film of RuAl(110) (Pm$\bar{3}$m) on Cu$_{2}$O(110) (Pn$\bar{3}$m) by r2SCAN+rVV10 -> minimum distance across the interface d$_{min}$ 2.14 angstrom
film of Cu(100) (Fm$\bar{3}$m) on BiOF(001) (P4/nmm) by r2SCAN+rVV10 -> minimum distance across the interface d$_{min}$ 2.23 angstrom, interface dipole potential 0.750 eV
film of NiB(110) (Cmcm) on CoAsS(010) (Pca2$_{1}$) by r2SCAN+rVV10 -> minimum distance across the interface d$_{min}$ 2.09 angstrom
film of CoB(210) (Pnma) on C(100) (Fd$\bar{3}$m) by r2SCAN+rVV10 -> minimum distance across the interface d$_{min}$ 1.58 angstrom
film of SiO$_{2}$(001) (I$\bar{4}$2d) on BAs(110) (F$\bar{4}$3m) by r2SCAN+rVV10 -> minimum distance across the interface d$_{min}$ 1.43 angstrom, interface dipole potential -0.14 eV
Im-3m Mo(111) on Fdd2 Sr3P4(010) by r2SCAN+rVV10 -> minimum distance across the interface d$_{min}$ 2.37 angstrom, interface dipole potential 1.34 eV
film of Ga(111) (Cmce) on BeS(110) (F$\bar{4}$3m) by r2SCAN+rVV10 -> minimum distance across the interface d$_{min}$ 2.33 angstrom, interface dipole potential -0.0536 eV
film of Ta$_{2}$Si(101) (I4/mcm) on Ca$_{3}$SnO(110) (Pm$\bar{3}$m) by r2SCAN+rVV10 -> minimum distance across the interface d$_{min}$ 2.88 angstrom, interface dipole potential 1.94 eV
Pm-3m NiAl(111) on R-3 La4Ti3O12(01-12) by r2SCAN+rVV10 -> minimum distance across the interface d$_{min}$ 1.81 angstrom, interface dipole potential 2.95 eV
film of PtSi(100) (Pnma) on MoO$_{3}$(100) (Pnma) by r2SCAN+rVV10 -> minimum distance across the interface d$_{min}$ 1.60 angstrom, interface dipole potential -1.47 eV
film of PtIn$_{2}$(110) (Fm$\bar{3}$m) on MoO$_{2}$(100) (P4$_{2}$/mnm) by r2SCAN+rVV10 -> minimum distance across the interface d$_{min}$ 2.18 angstrom, work function difference (PtIn$_{2}$ minus MoO$_{2}$) -1.83 eV